DFT results

## Mg₄CuGa (space group I422, no. 97)
HSE12 results
unit-cell volume (12 atoms): 231.6 Å³

## LaZnSbO (space group P4/nmm, no. 129)
r2SCAN results
cell volume V: 171.7 Å³
number of atoms in the cell: 8

## BaAcO₂I (space group I4mm, no. 107)
BEEF-vdW results
cell volume: 284.7 Å³
number of formula units Z: 2
volume per atom: 28.47 Å³

## TaTiCo₄Al₁₀ (space group C2/m, no. 12)
r²SCAN+rVV10 results
unit cell volume: 440.4 Å³
number of atoms in the cell: 32